First-principles data

* Pb₂KBr₅ in I4/mcm: r²SCAN, of the electrons alone, at long wavelengths linear birefringence 0.246, index of refraction 2.151 [measured: Pb2KBr5 (monoclinic, P21/c): refractive index = 2.247 (at 630 nm, greatest principal value)]
* SnMnThN in P2₁/m: r²SCAN+rVV10 maximum atomic magnetic moment μ_max 3.96 μ_B, saturation magnetisation μ_0M_s 0.00 T, magnitude of the spin polarization at the Fermi level 0.0 %, energy advantage of parallel spin alignment over the best alternative arrangement -32 meV per magnetic atom